Calculated properties

AgLaPt2Al2 (space group P-3m1) | PET-MAD-S 1.6 (machine-learned potential) | cell volume V 115.5 Å³ | number of atoms in the cell 6
K2PbGeBr6 (space group R3) | MS-B86bl | cell volume V (hexagonal axes, 30 atoms) 1228 Å³ | volume per atom 40.93 Å³
Rb2NaInCl6 (space group Fm-3m) | PBEsol | cell volume V 1118 Å³ | number of formula units Z 4
CaAg2Al3 (space group P6/mmm) | r2SCAN | cell volume V 115.1 Å³ | number of formula units Z 1
Pt2AgGa (space group I4/mmm) | r2SCAN-L | cell volume V (8 atoms) 125.5 Å³
Rb2I2BrCl (space group Cm) | r2SCAN | cell volume V 525.3 Å³ | number of formula units Z 2
MnGa3O6 (space group C2/c) | r2SCAN+U | cell volume V 847.2 Å³ | number of formula units Z 8
trigonal Se (space group P3121) | r2SCAN+D4 | cell volume V (3 atoms) 82.09 Å³ | volume per atom 27.36 Å³
Ba4Mn3Cr(SO4)8 (space group C2) | r2SCAN+U | cell volume V 1381 Å³ | number of atoms in the cell 96
NdNi2Ge2 (space group I4/mmm) | PBE | cell volume V 171.1 Å³ | number of atoms in the cell 10
PbBiSbTe4 (space group I-4m2) | r2SCAN | cell volume V 502.6 Å³ | number of formula units Z 2 | volume per atom 35.90 Å³
Ti3Ni2AgAl15 (space group Cm) | HSE06 | cell volume V 660.3 Å³ | number of formula units Z 2
Zr2Ir5Al (space group Pbam) | r2SCAN | cell volume V (16 atoms) 249.0 Å³ | volume per atom 15.56 Å³
Zr5C2N3 (space group R-3m) | PBEsol | cell volume V (hexagonal axes, Z = 3) 366.1 Å³ | volume per atom 12.21 Å³
NiNbP2 (space group P63/mmc) | r2SCAN | cell volume V 112.2 Å³ | number of formula units Z 2
Ge3Si (space group P3m1) | MACE-MPA-0 (machine-learned potential) | cell volume V 90.69 Å³ | number of formula units Z 1 | volume per atom 22.67 Å³